Simulation summary

Compound & Space group & System & Theory & Remark & Result \\
\hline
NpMnRbBr₆ & #163 & - & HSE06 & - & max. abs. magnetic moment per Mn atom (within atomic spheres) 4.57 μB; max. abs. magnetic moment per Np atom (within atomic spheres) 3.77 μB \\
C4H12F4O2S2Sn2 & P-1 & at 3 GPa & HSE06+D3(BJ) & - & theoretical lowest direct band-gap energy E_dir 5.312 eV \\
Na2BSO4F3 & P-1 & - & r²SCAN & - & elastic shear modulus 16.0 GPa; elastic modulus (E) 40.8 GPa; lateral contraction ratio ν 0.27; density 2.69 g/cm3; modulus of hydrostatic compression 26.9 GPa; elastic anisotropy index Aᵁ 2.4 \\
AlAu₆Zr₂ & #12 & - & r²SCAN & - & elastic stiffness constant C46 4.5 GPa \\
CuGeTeO₆ & #15 & - & r²SCAN & - & electron effective mass at 2° from [101̄] 8.2 m_e; electron effective mass along the b axis 11 m_e; effective mass of conduction electrons along a direction inclined 30° to the reciprocal lattice vector a* 17 m_e \\
Sc5GeTe5 & P-1 & - & HSEsol & - & N(E) within ~0.4 eV of E_F 0.248 states/eV per atom \\
Fm-3m SrO(100) on Fm-3m LiCl(100) & - & - & r2SCAN+rVV10 & - & work of separation (WoS) 0.719 J/m²; closest atomic contact across the interface 2.35 Å; interface dipole -2.68 eV \\
V₃LiO₈ & #11 & - & r²SCAN & - & density 3.55 g/cm3; decomposition energy ΔE_d (compound minus competing phases) -5 meV/atom; cohesive energy E_c 5.70 eV atom⁻¹ \\
La2AsS & P4/mmm & - & r2SCAN+rVV10 & - & L* 55; a* (CIELAB colour) -5; CIE 1976 b* coordinate -4; C*_ab 6 \\
ZrCu₂Si & #63 & - & r²SCAN & - & reflectivity (450 nm) 48 %; reflectivity (550 nm) 52 %; reflectivity (633 nm) 54 %; reflectivity (650 nm) 55 % \\
Na₇EuBe₈SiO₃₂As₇ & #82 & - & HSE06 & - & theoretical electronic band gap 2.41 eV \\
Ni₂Mo₂W & #107 & under uniaxial strain of -0.8% in the [001] direction & PBEsol & - & volume per atom 13.4 Å3/atom \\
Ag₂Ca₂STeF₂ & #99 & - & rev-vdW-DF2 & without LO-TO splitting & highest phonon wavenumber at q = 0 (without LO–TO splitting) 311 cm⁻¹ \\
Au₅Mn₂ & #12 & - & PBEsol & - & intrinsic resistivity at 300 K 11.0 μΩ·cm \\
Ba2SI2 & R-3m & - & r2SCAN+rVV10 & - & E_hull 99 meV/atom; cohesive energy E_c 4.23 eV atom⁻¹; density 4.39 g/cm3; spin-orbit-corrected formation energy per atom -2.129 eV atom⁻¹ \\
Zn₅SeTe₄ & #44 & - & PBEsol & - & lowest zone-center optical phonon frequency (negative if imaginary) 43.02 cm⁻¹ \\
NbGdBa₂O₆ & #87 & - & r²SCAN & - & magnetic ordering (Curie) temperature 0.70 K; mean-field estimate of the ordering temperature 0.89 K; paramagnetic Curie temperature θ_p 0.89 K; magnon bandwidth 0.095 meV; stiffness constant D in the magnon dispersion E = Dq² 0.37 meV Å²; magnetic exchange stiffness (A_ex) 0.01 pJ/m \\
rutile SnO₂ & - & Zr(Sn), in the growth environment that most promotes this defect & r2SCAN with HSE06 band edges & - & formation energy for E_F in the middle of the band gap 0.36 eV \\
Ir₅Nb₃ & #65 & - & r²SCAN & - & ρλ along the worst axis 15.1 ×10⁻¹⁶ Ω m² \\
IrHf₂Ge₂ & #127 & - & BEEF-vdW & - & enthalpy of formation -0.68 eV atom⁻¹ \\
sulvanite VCu₃S₄ & - & Cl(S), in the growth environment that most promotes this defect & r2SCAN with HSE06 band edges & - & formation energy for E_F in the middle of the band gap 1.09 eV \\
Au₂PtSr₃ & #65 & - & r²SCAN & - & imaginary part of the dielectric constant due to interband transitions at 3 eV 7.4; imaginary part of the dielectric constant due to interband transitions at 5 eV 4.4 \\
Sr2CaSn5 & Cmcm & - & r²SCAN & - & L* 81; a* (CIELAB colour) -3; CIE 1976 b* coordinate 2; C*_ab 4 \\
Na₆OBr₄ & #167 & - & r²SCAN & - & electric field gradient V_zz at Na -1.85 ×10²¹ V/m²; sodium electric field gradient (EFG) asymmetry parameter 0.37; absolute value of eQV_zz/h at the sodium nucleus 4.65 MHz; maximum sodium nuclear quadrupole resonance (NQR) frequency 2.38 MHz; electric field gradient V_zz at O -1.46 ×10²¹ V/m²; oxygen electric field gradient (EFG) asymmetry parameter 0.00 \\